Computed values

KSnFI2 (P2_1/m); rVV10; volume of the unit cell (10 atoms) 321.5 Å³
NbSeTe (P-3m1); PBE+D3(BJ); volume of the unit cell 139.5 Å³; number of atoms in the cell 6; volume per atom 23.24 Å³
ytterbium rhodium germanide YbRh3Ge2 (Imma); r2SCAN meta-GGA; volume of the unit cell 401.5 Å³; number of atoms in the cell 24
Pt2CuAl intermetallic (P4/mmm); r2SCAN meta-GGA; volume of the unit cell (Z = 1) 55.05 Å³; volume per atom 13.76 Å³
KSnP (P63mc); PET-OMAD-S (machine-learned potential); volume of the unit cell (6 atoms) 172.4 Å³; volume per atom 28.73 Å³
potassium niobium sulfide KNbS2 (P-6m2); DFT (PBEsol); volume of the unit cell (Z = 1) 77.96 Å³
half-Heusler NbCoSn; SevenNet-0+D3(BJ) (machine-learned potential); volume of the unit cell 207.1 Å³; number of atoms in the cell 12
molybdenum niobium cobalt silicide MoNbCo2Si4 (P-4m2); SevenNet-0 (machine-learned potential); volume of the unit cell 104.9 Å³; number of formula units Z 1